{"compound": "Ca3Ir2C", "space_group": "C2/c", "method": "r²SCAN", "Ca-3d N(EF) per eV per Ca atom": 0.29, "Ir-5d N(EF) per eV per Ir atom": 0.40, "C-2p N(EF) per eV per C atom": 0.56}
{"compound": "La4Ce3YN8", "space_group": "R-3m", "method": "r²SCAN", "La-5d N(EF) per eV per La atom": 0.39, "La-4f N(EF) per eV per La atom": 0.042, "Ce-5d N(EF) per eV per Ce atom": 0.23, "Ce-4f N(EF) per eV per Ce atom": 1.85, "Y-4d N(EF) per eV per Y atom": 0.18, "N-2p N(EF) per eV per N atom": 0.037}
{"compound": "Ag4LaCaSi4", "space_group": "P4/mmm", "method": "r²SCAN", "Ca-3d N(EF) per eV per Ca atom": 0.19, "La-5d N(EF) per eV per La atom": 0.35, "La-4f N(EF) per eV per La atom": 0.095, "Ag-4d N(EF) per eV per Ag atom": 0.063, "Si-3p N(EF) per eV per Si atom": 0.33}
{"compound": "Ag8Sc3", "space_group": "C2/m", "method": "r²SCAN", "Sc-3d N(EF) per eV per Sc atom": 0.93, "Ag-4d N(EF) per eV per Ag atom": 0.046}
{"compound": "Zr2Y", "space_group": "Cmcm", "method": "r²SCAN", "Y-4d N(EF) per eV per Y atom": 0.58, "Zr-4d N(EF) per eV per Zr atom": 0.96}
{"compound": "Al2Cu", "space_group": "I4_1/amd", "method": "r²SCAN", "Cu-3d N(EF) per eV per Cu atom": 0.084, "Al-3p N(EF) per eV per Al atom": 0.26}
{"compound": "InPd6Sr2", "space_group": "C2/m", "method": "r²SCAN", "Sr-4d N(EF) per eV per Sr atom": 0.25, "Pd-4d N(EF) per eV per Pd atom": 0.21, "In-5s N(EF) per eV per In atom": 0.077, "In-5p N(EF) per eV per In atom": 0.32}
{"compound": "Zn2RuY2", "space_group": "Immm", "method": "r²SCAN", "Y-4d N(EF) per eV per Y atom": 0.73, "Ru-4d N(EF) per eV per Ru atom": 0.65, "Zn-3d N(EF) per eV per Zn atom": 0.015}
{"compound": "NiGe", "space_group": "P4/nmm", "method": "r²SCAN", "Ni-3d N(EF) per eV per Ni atom": 0.31, "Ge-4s N(EF) per eV per Ge atom": 0.050, "Ge-4p N(EF) per eV per Ge atom": 0.19}
{"compound": "NiCuSe3", "space_group": "C2/m", "method": "r²SCAN", "Cu-3d N(EF) per eV per Cu atom": 0.26, "Ni-3d N(EF) per eV per Ni atom": 0.23, "Se-4p N(EF) per eV per Se atom": 0.38}
{"compound": "Zr4BN2", "space_group": "Cmcm", "method": "r²SCAN", "Zr-4d N(EF) per eV per Zr atom": 0.43, "B-2p N(EF) per eV per B atom": 0.12, "N-2p N(EF) per eV per N atom": 0.069}
{"compound": "BiSn4Mg5", "space_group": "P4/mmm", "method": "r²SCAN", "Sn-5s N(EF) per eV per Sn atom": 0.070, "Sn-5p N(EF) per eV per Sn atom": 0.46, "Bi-6s N(EF) per eV per Bi atom": 0.030, "Bi-6p N(EF) per eV per Bi atom": 0.43}
{"compound": "Co5MnHf2B2", "space_group": "P4/mbm", "method": "r²SCAN", "Hf-5d N(EF) per eV per Hf atom": 0.28, "Mn-3d N(EF) per eV per Mn atom": 0.11, "Co-3d N(EF) per eV per Co atom": 0.28, "B-2p N(EF) per eV per B atom": 0.092}
{"compound": "SnGaAu2Ca", "space_group": "P4/nmm", "method": "r²SCAN", "Ca-3d N(EF) per eV per Ca atom": 0.37, "Au-5d N(EF) per eV per Au atom": 0.11, "Ga-4s N(EF) per eV per Ga atom": 0.065, "Ga-4p N(EF) per eV per Ga atom": 0.59, "Sn-5s N(EF) per eV per Sn atom": 0.12, "Sn-5p N(EF) per eV per Sn atom": 0.38}
{"compound": "Ga2TiZr6", "space_group": "P-62m", "method": "r²SCAN", "Zr-4d N(EF) per eV per Zr atom": 0.84, "Ti-3d N(EF) per eV per Ti atom": 0.44, "Ga-4s N(EF) per eV per Ga atom": 0.017, "Ga-4p N(EF) per eV per Ga atom": 0.31}
{"compound": "Ti4GeC2Bi", "space_group": "P-6m2", "method": "r²SCAN", "Ti-3d N(EF) per eV per Ti atom": 0.86, "Ge-4s N(EF) per eV per Ge atom": 0.024, "Ge-4p N(EF) per eV per Ge atom": 0.31, "C-2p N(EF) per eV per C atom": 0.055, "Bi-6s N(EF) per eV per Bi atom": 0.044, "Bi-6p N(EF) per eV per Bi atom": 0.32}
{"compound": "Mg3ZrIn4", "space_group": "I4/mmm", "method": "r²SCAN", "Zr-4d N(EF) per eV per Zr atom": 1.14, "In-5s N(EF) per eV per In atom": 0.078, "In-5p N(EF) per eV per In atom": 0.36}
{"compound": "SnAu6Ag", "space_group": "P-6m2", "method": "r²SCAN", "Ag-4d N(EF) per eV per Ag atom": 0.042, "Au-5d N(EF) per eV per Au atom": 0.073, "Sn-5s N(EF) per eV per Sn atom": 0.11, "Sn-5p N(EF) per eV per Sn atom": 0.33}
{"compound": "Ta8Nb3W2", "space_group": "P-1", "method": "r²SCAN", "Ta-5d N(EF) per eV per Ta atom": 0.93, "Nb-4d N(EF) per eV per Nb atom": 0.94, "W-5d N(EF) per eV per W atom": 0.63}
{"compound": "AuPt3LaB", "space_group": "P6/mmm", "method": "r²SCAN", "La-5d N(EF) per eV per La atom": 0.48, "La-4f N(EF) per eV per La atom": 0.087, "Pt-5d N(EF) per eV per Pt atom": 0.22, "Au-5d N(EF) per eV per Au atom": 0.085, "B-2p N(EF) per eV per B atom": 0.30}
{"compound": "PdIr2Hf", "space_group": "P4/mmm", "method": "r²SCAN", "Hf-5d N(EF) per eV per Hf atom": 0.17, "Ir-5d N(EF) per eV per Ir atom": 0.76, "Pd-4d N(EF) per eV per Pd atom": 0.32}
{"compound": "CuPd4Y2As3", "space_group": "P-4m2", "method": "r²SCAN", "Y-4d N(EF) per eV per Y atom": 0.55, "Pd-4d N(EF) per eV per Pd atom": 0.28, "Cu-3d N(EF) per eV per Cu atom": 0.13, "As-4s N(EF) per eV per As atom": 0.039, "As-4p N(EF) per eV per As atom": 0.35}
{"compound": "Ge2VSe4", "space_group": "R-3m", "method": "r²SCAN+rVV10", "Ge-4s N(EF) per eV per Ge atom": 0.099, "Ge-4p N(EF) per eV per Ge atom": 0.058, "V-3d N(EF) per eV per V atom": 1.00, "Se-4p N(EF) per eV per Se atom": 0.20}
{"compound": "Co8BaP4", "space_group": "I4/m", "method": "r²SCAN", "Ba-5d N(EF) per eV per Ba atom": 0.27, "Co-3d N(EF) per eV per Co atom": 0.81, "P-3p N(EF) per eV per P atom": 0.21}